Computed values

| compound | space group | method | result |
|---|---|---|---|
| In₄CdP₄Se | R3m | r²SCAN | volume of the conventional unit cell (hexagonal axes) 789.5 Å³; number of formula units Z 3; volume per atom 26.32 Å³ |
| Sn₃Li | R3̄m | r²SCAN | volume of the conventional unit cell (hexagonal axes, Z = 6) 716.6 Å³ |
| Zn₂HgBeSe₂Te₂ | Pmm2 | PET-OMat-S+D3(BJ) (machine-learned potential) | volume of the conventional unit cell (Z = 1) 200.8 Å³; volume per atom 25.10 Å³ |
| Mg₆CdS₇ | R3m | HISS | volume of the conventional unit cell (hexagonal axes, 42 atoms) 961.0 Å³ |
| AlB4N5 | Imm2 | MACE-MPA-0 (machine-learned potential) | volume of the conventional unit cell 135.8 Å³; number of formula units Z 2 |
| AuRbI₃ | C2/m | r²SCAN | volume of the conventional unit cell (20 atoms) 843.6 Å³ |
| CdAt₂ | P3̄m1 | HSE06+D3 | volume of the conventional unit cell 118.6 Å³; number of formula units Z 1 |
| GeTa3S6 | P63/mcm | r²SCAN | volume of the conventional unit cell 394.2 Å³; number of atoms in the cell 20 |
| PtCaF₆ | R3̄ | r²SCAN | volume of the conventional unit cell (hexagonal axes, Z = 3) 351.1 Å³ |
| TaKO₂Cl₂ | P4/mmm | r²SCAN | volume of the conventional unit cell 124.4 Å³; number of atoms in the cell 6 |
| Ba₆SSe₃Te₂ | C2/m | r²SCAN | volume of the conventional unit cell (24 atoms) 924.7 Å³; volume per atom 38.53 Å³ |
| AlB₃N₃Sb | Cm | PET-OMat-S (machine-learned potential) | volume of the conventional unit cell 202.4 Å³; number of formula units Z 2 |